crystal	space group	theory	remark	result
InTe	P63/mmc	PET-OMat-S+D3(BJ) (machine-learned potential)	-	cell volume (8 atoms) 283.4 Å³; volume per atom 35.43 Å³
Hf3Cr2Sn6	Pmmn	DFT-PBE	-	volume of the unit cell (22 atoms) 471.9 Å³; volume per atom 21.45 Å³
ZnIr2S4	Fd-3m	r2SCAN+rVV10	-	volume of the unit cell 988.4 Å³; number of formula units Z 8
SrTiO3	P4mm	DFT-PBE	-	volume of the unit cell 61.60 Å³; number of atoms in the cell 5; volume per atom 12.32 Å³
TlAuTe	P213	DFT (r2SCAN)	-	volume of the unit cell (Z = 4) 369.7 Å³; volume per atom 30.81 Å³
CrFe2	Fmmm	DFT-PBEsol	not the ground state	cell volume 130.3 Å³; number of formula units Z 4
BeHg4Se3Te2	Imm2	DFT (r2SCAN)	-	unit cell volume (Z = 2) 582.5 Å³; volume per atom 29.13 Å³
W2SiO6	P-1	DFT (r2SCAN)	-	cell volume (Z = 2) 201.1 Å³; volume per atom 11.17 Å³
Au5Ni4	C2/m	DFT (r2SCAN)	doubtful	unit cell volume (18 atoms) 261.6 Å³; volume per atom 14.54 Å³
K5CuO2Te	P4/mmm	DFT-PBEsol	-	unit cell volume 253.8 Å³; number of formula units Z 1; volume per atom 28.20 Å³
Mn2SeTe	Cm	PET-OMat-S (machine-learned potential)	doubtful	volume of the conventional unit cell 231.3 Å³; number of formula units Z 2
HfN	P-62m	DFT-PBEsol	-	unit-cell volume 74.93 Å³; number of atoms in the cell 6
MgAgPdAl2	P-1	DFT-PBEsol	-	volume of the conventional unit cell 164.7 Å³; number of atoms in the cell 10; volume per atom 16.47 Å³
Rb2FBr	P4/mbm	DFT-PBE	-	volume of the conventional unit cell (Z = 2) 258.8 Å³
Sr8PN2	C2/m	r2SCAN+rVV10	-	unit cell volume 930.4 Å³; number of formula units Z 2
CuTiF6	P21/c	r2SCAN+U+rVV10	-	unit-cell volume (16 atoms) 194.2 Å³